Simulation summary

Ni3 Pt1 in No. 139 was studied in r²SCAN, where its formation energy from the elements equals -0.09 eV per atom.
Br3 Cl3 I1 Nb3 Se1 in No. 156 was studied in r2SCAN+rVV10 shifted to the HSE06 gap, where its theoretical absorption threshold measured from the band-gap energy equals 0.00 eV, its E_onset (direct absorption, α = 10/μm) equals 1.84 eV, its direct optical absorption coefficient α at λ = 589 nm equals 5.3 per μm and its theoretical maximum power conversion efficiency of a 0.5 μm thick solar cell from direct absorption equals 26.8 %.
Within r²SCAN, B10 Fe1 La2 in No. 55 is found to have an atomic volume of 10.5 Å3/atom.
Cs2MgZn2Te4 in Ibam was studied in r²SCAN, where its shear modulus μ equals 11 GPa and its E equals 27 GPa.
Mg2 Pd3 Y2 in No. 12 was studied in r²SCAN, where its NN Mg–Pd separation equals 2.69 Å, its NN Y–Pd separation equals 2.84 Å and its Pd–Pd nearest-neighbor distance equals 2.95 Å.
Within PBEsol+SOC, Co1 Fe1 Rh1 V1 in No. 47 is found to have a magnetic moment of 0.30 μ_B/atom.
TaIrCu in Imm2 was studied in r²SCAN, where its reflectance dip wavelength equals 570 nm and its reflectivity at the dip equals 48 %.
Within r²SCAN, Ca1 Ru3 V2 in No. 123 is found to have a shear modulus μ of 73.4 GPa, an E of 189 GPa, a Poisson coefficient of 0.29, a crystal density of 7.99 g/cm³, a bulk modulus B of 145 GPa and a universal anisotropy index A^U of 0.44.
Within r²SCAN, C1b MnAuSb is found to have a manganese 3d density of states at the Fermi energy per eV per manganese atom of 0.29, a gold 5d density of states at the Fermi energy per eV per gold atom of 0.087, an antimony 5s density of states at the Fermi energy per eV per antimony atom of 0.023 and an antimony 5p density of states at the Fermi energy per eV per antimony atom of 0.36.
The V_N defect in C₉H₁₀N₄S₂ in No. 2 (site 2i at 0.39 0.29 0.87) was studied in r2SCAN+rVV10 with HSE06 band edges, where its (+/0) donor level above the valence band equals 0.84 eV, its (+/0) donor level below the conduction band equals 3.36 eV, its (0/-) acceptor level above the valence band equals 1.32 eV and its (0/-) acceptor level below the conduction band equals 2.88 eV.
Within r²SCAN, Ag4 La3 Mg1 in No. 123 is found to have a NN La–Ag separation of 3.14 Å and a NN Mg–Ag separation of 3.14 Å.
Within r2SCAN+rVV10, the (021) surface plane of F5 Mn1 in No. 4 (F-terminated, with F beneath, from the bulk band edges) (remark: The electron affinity lies outside the usual range, so it may be wrong) is found to have a surface ionization potential (IP) of 9.51 eV.
Bi2 Sn1 Te4 in No. 166 was studied in vdW-DF3-opt2, where its formation energy from the elements equals -0.25 eV per atom. When Bi2 Sn1 Te4 (R-3m) is measured, the formation enthalpy is -170.5 kJ/mol (298 K, EMF).
BaCaEuSb2 in Cmc21 was studied in r2SCAN+rVV10, where its theoretical band gap of the insulating spin channel equals 0.74 eV.
Ag1 Rh1 Sr3 in No. 14 was studied in r²SCAN, where its density of electronic states at εF equals 0.52 per eV per atom.
B2NAs in P-4m2 (+1.6% uniaxial strain along [001]) was studied in optPBE-vdW (remark: doubtful: the gap is so narrow that the bands may be crossed or inverted), where its theoretical VBM–CBM gap equals 0.13 eV.
SrCaSi (001) grown on AlP (100) was studied in r2SCAN+rVV10 with HSE06 band edges, where its ΔEv (film relative to the substrate) equals 1.39 eV and its ΔEc (film relative to the substrate) equals -0.03 eV.
Within r²SCAN, Zr2NbAl in P4/mmm is found to have an electric field gradient (EFG) Vzz at zirconium nuclei of 3.13 ×10²¹ V/m², an electric field gradient asymmetry η at the zirconium nucleus of 0.00, a modulus of the zirconium nuclear quadrupole coupling e²Qq/h of 13.3 MHz, a highest nuclear quadrupole resonance frequency of zirconium of 4.00 MHz, an electric field gradient (EFG) Vzz at niobium nuclei of 4.29 ×10²¹ V/m² and an electric field gradient asymmetry η at the niobium nucleus of 0.00.
The (100) surface plane of barium metatantalate (BaTa₂O₆) in No. 55 (O-terminated, with O and O beneath, from the bulk band edges) was studied in r²SCAN, where its surface ionization potential (IP) equals 6.40 eV.
Within r2SCAN+rVV10 with HSE06 band edges, F on Te's site in BaTe in P63/mmc (in the growth that favours it most) is found to have a charge-state +1 formation energy (EF at the VB maximum) of -0.51 eV and a charge-state 0 formation energy (EF at the VB maximum) of 1.44 eV.
Co1 Ga1 Pt1 Ti1 in No. 119 was studied in BLYP, where its lowest optical phonon frequency at Γ (imaginary shown as negative) equals 76.20 cm-1.
Within r²SCAN, Cr1 I2 O1 V1 in No. 131 (remark: the magnetic order is undecided) is found to have a max. atomic moment of 2.96 Bohr magnetons, a magnetisation μ0M of 0.10 T and an energy change from FM to the most stable non-FM ordering of -230 meV per magnetic atom.
ReInAl2 in I4/mmm (on the lattice of MnInAl2) was studied in LDA, where its D(E) averaged from about 0.2 eV below to about 0.2 eV above EF equals 0.622 states/eV per atom and its mean Fermi velocity ⟨vF⟩ equals 3.407 10⁵ m/s.
Al4 Ni2 Ta1 Ti1 in No. 25 was studied in PBEsol, where its theoretical VBM–CBM gap equals 0.00 eV.